Ni3Pt4Sb (I4/mmm) by r2SCAN meta-GGA -> 5p-projected electron count per Sb site in the occupied bands 3.3, centre of gravity of the occupied Sb 5p states with respect to the Fermi energy -5.71 eV
Ba2AgS2I2 (I4/mmm) by r2SCAN+rVV10 -> density of states at the Fermi level with spin-orbit coupling 0.11 per eV per atom
Co5CuP (P4/mmm) by optPBE-vdW -> formation enthalpy -0.01 eV atom⁻¹
ZrO2-TiO2-HfO2 glass (39 mol% TiO2 and 10 mol% HfO2, balance ZrO2) by r2SCAN+rVV10 (remark: a learned potential made the glass) -> volumetric mass density 5.350 g/cc, Young's modulus of elasticity 142.465 GPa, mean number of nearest neighbours around a cation 6.270, average bond length 2.064 Å, formation energy E_f -3.539 eV atom⁻¹
LaSc2Co (P4/mmm) by r2SCAN meta-GGA -> absorption cross section per unit volume of a small sphere in water from 400 to 700 nm 18 μm²/μm³, absorption cross section per unit volume of a small sphere in water from 700 to 1350 nm 5.0 μm²/μm³
2H-YCuO2, native oxygen interstitial by r2SCAN with HSE06 band edges (remark: further charges may be stable) -> zero-phonon line for electron capture in charge state 0 2.18 eV, Franck–Condon shift for electron capture at charge 0 0.55 eV, mean phonon energy ħω for electron capture at q = 0 44 meV, lower bound on the HR factor for electron capture at charge 0 12.5, classical nonradiative multiphonon (NMP) barrier for electron capture in charge state 0 1.21 eV, luminescence band maximum for radiative capture of an electron by the defect with charge 0 1.63 eV
Ni20Cd9 (P321) by r2SCAN meta-GGA -> calculated bandgap energy 0.00 eV
Tl2TcI4Br2 (C2/m) by r2SCAN+rVV10 -> ρ_calc 6.32 g/cc
ScRuPdAl (Pmmm) by r2SCAN meta-GGA -> mean atoms-in-molecules (AIM) basin volume for Sc 9.4 Å3, mean atoms-in-molecules (AIM) basin volume for Ru 22.0 Å3, mean atoms-in-molecules (AIM) basin volume for Pd 21.1 Å3, mean atoms-in-molecules (AIM) basin volume for Al 8.0 Å3
Te86Sb14 glass by r2SCAN+rVV10 (remark: a learned potential made the glass; this method failed its lab check; its conductivities tend to be low) -> Allen–Feldman thermal conductivity κAF at T = 100 K 0.141 W m⁻¹ K⁻¹, Allen–Feldman thermal conductivity κAF at T = 150 K 0.146 W m⁻¹ K⁻¹, Allen–Feldman thermal conductivity κAF at T = 200 K 0.148 W m⁻¹ K⁻¹, Allen–Feldman thermal conductivity κAF at T = 250 K 0.149 W m⁻¹ K⁻¹, Allen–Feldman thermal conductivity κAF at T = 400 K 0.150 W m⁻¹ K⁻¹, Allen–Feldman thermal conductivity κAF at T = 500 K 0.150 W m⁻¹ K⁻¹
Mg2CdZnO4 (R-3m), at 10 GPa by HSE06 hybrid DFT -> calculated bandgap energy 3.71 eV
Ni4Ga3Si (R3) by r2SCAN meta-GGA -> 450 nm reflectance 49 %, 550 nm reflectance 53 %, 633 nm reflectance 56 %, 650 nm reflectance 56 %
SrTe3O8 (P42/m) by r2SCAN meta-GGA -> average second-order on-site IFC of Sr atoms 104 N/m, average second-order on-site IFC of Te atoms 462 N/m, average second-order on-site IFC of O atoms 206 N/m
BaAg8In4 (I4/mmm) by r2SCAN meta-GGA -> hyperbolic spectral bandwidth Δ(ħω) 0.00 eV, average interband contribution to Im(ε) in the 800–2500 nm range 35
Ga6SnTe10 (C2) by r2SCAN+rVV10 -> nearest-neighbour Ga–Te distance 2.57 Å, nearest-neighbour Sn–Te distance 3.14 Å
NaLiUSe3 (C2/m) by r2SCAN meta-GGA -> calculated Eg^SOC 0.00 eV